Calculated properties

In₄GaP₄As [Imm2], (010) facet, 8.2 Å thick film
functional: AM05
remark: doubtful: it includes the strain energy of another functional's geometry
surface energy: 0.60 J/m2

Pb₄Pt₃Sn₅O₂₄ [P2], (100) facet
functional: r2SCAN+rVV10
surface energy: 1.55 J/m2

Ga₄AsP₃ [P-43m], (100) facet, half a layer of AsP termination above 2 Ga
functional: r²SCAN
surface energy: 1.16 J/m2

Pb₃SnTe₄ [P4/mmm], (110) facet
functional: r2SCAN+rVV10
surface energy: 0.31 J/m2

Ni₁₀ZnP₃ [P-3m1], (10-11) facet, ISPIN = 1
functional: r²SCAN
surface energy: 1.90 J/m2

YP₅ [P2₁/m], (10-1) facet, 2 P termination above YP₂
functional: r²SCAN
surface energy: 0.92 J/m2

AgCuZnGeTe₄ [I-4], (103) facet
functional: r2SCAN+rVV10
surface energy: 0.48 J/m2

Y₂Fe₃Si [P6₃/mmc], (10-10) facet, 8.8 Å thick film
functional: r²SCAN
remark: doubtful
surface energy: 1.35 J/m2

CuAl₃P₂Te₂ [P-4m2], (001) facet
functional: r²SCAN
remark: may be polar
surface energy: 1.08 J/m2

In2Sn [P-3m1], (0001) surface
functional: r2SCAN+rVV10
surface energy: 0.49 J/m2

FeCoP [P-62m], (11-21) facet
functional: r²SCAN
surface energy: 1.64 J/m2

Ba₅Sn₃ [I4/mcm], (102) facet
functional: r²SCAN
surface energy: 0.50 J/m2

AsPO4 [Pnma], (001) surface, ending in 2 O (out of PO2) over As, P (out of PO2) and O
functional: r2SCAN+rVV10
surface energy: 0.73 J/m2

HfTe₅ [Cmcm], (041) facet
functional: r2SCAN+rVV10
surface energy: 0.23 J/m2

BaAgP3 [P212121], (011) surface
functional: r²SCAN
remark: perhaps lowered by a distortion
surface energy: 0.57 J/m2

Sr2LuNbO6 [P21/c], (11-2) surface
functional: r²SCAN
surface energy: 1.27 J/m2

Sc₅SeS₄ [Immm], (011) facet, half a layer of Se termination above Sc
functional: r²SCAN
surface energy: 0.75 J/m2

Zr₅AgIn₂ [I4/mcm], (110) facet
functional: r²SCAN
surface energy: 1.45 J/m2

TaNbC2 [C2/m], (101) surface
functional: r²SCAN
surface energy: 1.64 J/m2

Tl2UO6 [P321], (10-11) surface
functional: r²SCAN
surface energy: 0.65 J/m2

Sr₂SbSnP [P2₁/m], (010) facet, 13.2 Å thick film
functional: PBEsol
surface energy: 0.63 J/m2

BaCaSn [Pnma], (100) surface
functional: r²SCAN
surface energy: 0.57 J/m2

Y₂AlThN₄H [I4/mcm], (100) facet
functional: r²SCAN
surface energy: 1.66 J/m2

CsRb₂TlAt₄ [R-3m], (11-23) facet
functional: r2SCAN+rVV10
surface energy: 0.24 J/m2

LiGe₂Br₅ [Cm], (001) facet
functional: r2SCAN+rVV10
surface energy: 0.16 J/m2

Ti₅Si₂P₂ [Cmce], (001) facet, 2 Ti termination above Si
functional: r²SCAN
surface energy: 1.99 J/m2

Li5Sn2 [R-3m], (10-11) surface
functional: r2SCAN+rVV10
surface energy: 0.70 J/m2

RbPO₃ [R3m], (01-15) facet
functional: r²SCAN
surface energy: 0.07 J/m2

Sc3As2S [Immm], (001) surface, 11.3 Å film
functional: AM05
remark: doubtful: it includes the strain energy of another functional's geometry
surface energy: 1.51 J/m2

Li₂Ta₅Os₃Ir₃Al₂Sn₃ [C2], (22-3) facet
functional: r²SCAN
remark: may be polar
surface energy: 2.20 J/m2

NbPO₅ [C2], (001) facet
functional: r²SCAN
remark: may be polar
surface energy: 0.38 J/m2

ZrSn2O6 [P-31m], (11-20) surface
functional: r²SCAN
surface energy: 1.36 J/m2